Computed values

When MgZn3Sn2SO7 [Cm] (intermediate pair) is calculated with PBEsol+D3(BJ) (remark: doubtful: it includes the strain energy of another functional's geometry), the energy change ΔE on forming the pair from isolated defects is -0.777 eV.
We ran r²SCAN on Ca6Ag5PdAl9 [Cm] (close dopant pair) (remark: doubtful) and found that its energy change ΔE on forming the pair from isolated defects is -0.129 eV.